Calculated properties

crystal, symmetry, functional, result
AgAsCdS3, P4_322, HSE06, unit cell volume 1025 Å³; number of atoms in the cell 48
Sc5Fe, P-1, HISS, cell volume V (6 atoms) 131.9 Å³
B24NbRu15, P3m1, r²SCAN, cell volume V 378.0 Å³; number of atoms in the cell 40
CHf2N3Zr2, R-3m, r²SCAN, "unit cell volume (hexagonal axes, Z = 3) 290.4 Å³"